CaCuPuSe₃ (Cmcm, orthorhombic) was studied in r2SCAN meta-GGA, where its mean Bader charge (Ca) equals 1.53 e, its mean Bader charge (Cu) equals 0.28 e, its mean Bader charge (Pu) equals 1.69 e and its mean Bader charge (Se) equals -1.17 e.
SbP₂O₇ (P2₁/c, monoclinic) was studied in r2SCAN+SOC, where its valence spin splitting equals 0.00 meV, its valence spin splitting coefficient α equals 0.00 eV Å, its conduction spin splitting equals 0.00 meV and its conduction spin splitting coefficient α equals 0.00 eV Å.
HfNiZn2 (Cmcm) was studied in r2SCAN meta-GGA, where its quadrupole coupling size (Ni) equals 16.3 MHz and its highest NQR line (Ni) equals 9.28 MHz.
SrMn(AsO4)2 (C2/m) was studied in r2SCAN+U, where its energy above hull equals 32 meV/atom and its density equals 4.43 g/cm³.
Within r2SCAN meta-GGA, Ba3ZnRu2O9 (P-3m1) (at 600 K) is found to have a lattice thermal conductivity within one 100 nm grain (a) of 2.1 W/(m K), a lattice thermal conductivity within one 100 nm grain (b) of 2.1 W/(m K) and a lattice thermal conductivity within one 100 nm grain (c) of 1.9 W/(m K).
Lu₂Zn₂O₅ (P2/m, monoclinic) was studied in r2SCAN meta-GGA, where its formation energy equals -2.8 eV/atom.
Within DFT (PBEsol), Ag9Li (P4/mmm) (on the lattice of Ag9Cu) is found to have a lowest optical phonon at the zone centre (negative if imaginary) of 34.26 cm⁻¹.
CsMnSbCl6 (P312) was studied in r2SCAN+U+rVV10, where its electron effective mass equals 1.90 m_e.
Rb2AgLuF6 (Fm-3m) was studied in r2SCAN meta-GGA, where its electron effective mass equals 0.53 m_e.
Within r2SCAN meta-GGA, Tl₂AgIn₃F₁₂ (R-3m, rhombohedral) is found to have a computed least direct gap with spin-orbit coupling of 3.60 eV.
Within r2SCAN meta-GGA, a Sn dopant on a Si site (Sn_Si) in amorphous SiN (atomic ratio Si:N = 42.9:57.1) (mean value for the sites sampled) (remark: the same calculation in HSE06 failed its lab check in oxides; a learned potential made the glass) is found to have a transition level above valence band (+1/0) of -0.12 eV, a transition level above valence band (0/-1) of 2.03 eV, a transition level above valence band (-1/-2) of 1.81 eV and a transition level above valence band (0/-2) of 1.92 eV.
A Pb dopant on an In site (Pb_In) (site 3 of 5) in Ca₃In₁₂Sn (P4/mmm, tetragonal) (sublattice concentration 1/24) was studied in r2SCAN meta-GGA, where its density of states within about 0.4 eV of the Fermi level equals 0.458 states/eV per atom.
Within r2SCAN meta-GGA, Ca₃YMg₄ (P4/mmm, tetragonal) is found to have a site moments (Y) of 0.16 μB.
Free carriers (electrons) in BaLaAuO₃ (Cmcm, orthorhombic) was studied in HSE06+SOC, where its highest power factor over relaxation time (300 K) equals 11 ×10¹⁰ W/(m K² s), its highest power factor over relaxation time (600 K) equals 21 ×10¹⁰ W/(m K² s) and its highest power factor over relaxation time (900 K) equals 30 ×10¹⁰ W/(m K² s).
CrRhSbO₆ (P4₂nm, tetragonal) was studied in r2SCAN+U, where its electron effective mass equals 5.70 m_e.
KCrGeSe3 (P21/m) was studied in r2SCAN+rVV10, where its Curie temperature equals 90 K, its mean field temperature equals 240 K, its Curie Weiss temperature equals 240 K, its magnon bandwidth equals 63 meV, its spin wave stiffness equals 52 meV Å² and its exchange stiffness equals 0.41 pJ/m.